Calculated properties

r2SCAN+rVV10 predicts that rhombohedral La2PCl2 (space group R-3m) has a volume of the unit cell (hexagonal axes) of 432.6 Å³ and a number of formula units Z of 3.

r²SCAN predicts that tetragonal GaOF (space group P4_12_12) has a volume of the unit cell of 133.7 Å³ and a number of atoms in the cell of 12.

EAM (force field) predicts that trigonal CoPd (space group P-3m1) has a volume of the unit cell (4 atoms) of 52.61 Å³ and a volume per atom of 13.15 Å³.

GGA-PBEsol gives tetragonal IrNiSi (space group P4/nmm) a volume of the unit cell of 73.18 Å³ and a number of formula units Z of 2.

rVV10 gives monoclinic PtSnNb2S8 (space group Pm) a volume of the unit cell (12 atoms) of 251.3 Å³ and a volume per atom of 20.94 Å³.

r2SCAN+rVV10 predicts that hexagonal CsNaSe (space group P6_3/mmc) has a volume of the unit cell (6 atoms) of 208.6 Å³.

GGA-PBEsol gives ZrMnSi2 (space group Pmn21) a volume of the unit cell (Z = 2) of 114.3 Å³.

r²SCAN gives orthorhombic K2TlVO4 (space group Ccc2) a volume of the unit cell (Z = 4) of 582.7 Å³.

r²SCAN gives BaCaV4N8 (space group P-31m) a volume of the unit cell of 195.0 Å³ and a number of formula units Z of 1.

GGA-PBEsol predicts that HfZrMoPd (space group P4mm) has a volume of the unit cell of 71.25 Å³ and a number of formula units Z of 1.

GFN1-xTB (tight binding) predicts that Ti (space group Im-3m) has a volume of the unit cell of 35.60 Å³ and a number of atoms in the cell of 2.

SevenNet-0 (machine-learned potential) gives monoclinic Cu2I3 (space group Cc) a volume of the unit cell of 645.0 Å³ and a number of formula units Z of 4.

r²SCAN gives Y2AgF7 (space group R-3m) a volume of the unit cell (hexagonal axes) of 437.7 Å³ and a number of formula units Z of 3.

HSE gives trigonal BaSrPt2As2 (space group P-3m1) a volume of the unit cell of 148.7 Å³, a number of formula units Z of 1 and a volume per atom of 24.78 Å³.

PET-MAD-S 1.6 (machine-learned potential) predicts that monoclinic SrPdSi2Ge (space group C2) has a volume of the unit cell of 192.1 Å³ and a number of atoms in the cell of 10.

GGA-PBEsol gives tetragonal Sc4InN5 (space group I4/mmm) a volume of the unit cell (20 atoms) of 229.9 Å³.

r²SCAN predicts that monoclinic CaZnSi2O6 (space group C2/c) has a volume of the unit cell (40 atoms) of 498.0 Å³ and a volume per atom of 12.45 Å³.

SevenNet-l3i5 (machine-learned potential) gives Ti2Ru7 (space group Fmmm) a volume of the unit cell of 538.9 Å³ and a number of formula units Z of 4.

r²SCAN gives monoclinic CdAl2GeN4 (space group Pc) a volume of the unit cell (16 atoms) of 186.9 Å³ and a volume per atom of 11.68 Å³.

r²SCAN gives tetragonal Ti2RhCu2Ge2Si2 (space group P4/nmm) a volume of the unit cell (72 atoms) of 1043 Å³.

GGA-PBEsol predicts that orthorhombic MnFePtNi9 (space group Amm2) has a volume of the unit cell of 265.3 Å³, a number of formula units Z of 2 and a volume per atom of 11.06 Å³.

GGA-PBE gives niobium metal (Nb) a volume of the unit cell (2 atoms) of 36.16 Å³.

SevenNet-l3i5 (machine-learned potential) predicts that monoclinic Li4SeO5 (space group C2/c) has a volume of the unit cell (40 atoms) of 405.7 Å³ and a volume per atom of 10.14 Å³.

PBE+D3 predicts that trigonal Ga3PAsSb (space group P3m1) has a volume of the unit cell (Z = 1) of 146.8 Å³.

r²SCAN gives trigonal HfZrSnO6 (space group P3m1) a volume of the unit cell of 97.75 Å³, a number of formula units Z of 1 and a volume per atom of 10.86 Å³.

GGA-PBEsol gives cubic Y3Ga (space group Pm-3m) a volume of the unit cell (4 atoms) of 101.3 Å³.

GGA-PBE gives Cd3P2 (space group Pn-3m) a volume of the unit cell of 244.5 Å³ and a number of atoms in the cell of 10.

GGA-PBEsol predicts that tetragonal CrPt4Au3 (space group I4/mmm) has a volume of the unit cell of 247.1 Å³ and a number of atoms in the cell of 16.

GGA-PBE gives monoclinic HfSnS2Se2 (space group C2) a volume of the unit cell (Z = 2) of 397.7 Å³.

r2SCAN+D3(BJ) predicts that CdI2-type hafnium diselenide has a volume of the unit cell (Z = 1) of 75.67 Å³.

EAM (force field) gives CoNi (space group Pm-3m) a volume of the unit cell (Z = 1) of 24.96 Å³.

r²SCAN predicts that orthorhombic YBiSn2O7 (space group Imma) has a volume of the unit cell of 580.4 Å³ and a number of atoms in the cell of 44.